Computed values

Crystal, Symmetry, Theory, Result
PdGaGe2Ir2Te3, P21/c, r2SCAN+rVV10, unit cell volume (Z = 4) 729.7 Å³
NaCd2GaS4, I-42m, rev-vdW-DF2, unit cell volume 396.3 Å³; number of atoms in the cell 16
Hf2FeSi2, C2/m, PET-OMat-S (machine-learned potential), unit cell volume 312.9 Å³; number of atoms in the cell 20
GeO2, Pa-3, rigid-ion Morse (force field), unit cell volume 107.1 Å³; number of formula units Z 4
La2Pd5PtSi, Cm, SevenNet-l3i5 (machine-learned potential), unit cell volume (Z = 2) 344.3 Å³
Sc3Co4Ga2, C2/m, r2SCAN, unit cell volume (18 atoms) 288.7 Å³
fluorite-type CoSi2, -, rSCAN, unit cell volume (12 atoms) 149.9 Å³
Ni4V6O15, C2/c, r2SCAN, unit cell volume 967.0 Å³; number of formula units Z 4
Ni3HgN, Pm-3m, r2SCAN, unit cell volume 56.40 Å³; number of atoms in the cell 5
Ti4Cu, I4/mmm, r2SCAN+SOC, unit cell volume 160.7 Å³; number of atoms in the cell 10
Sc8C2N2SeS3, C2/m, r2SCAN, unit cell volume 483.3 Å³; number of formula units Z 2; volume per atom 15.10 Å³
Hf5MnRu4, P4/mmm, r2SCAN, unit cell volume 165.3 Å³; number of atoms in the cell 10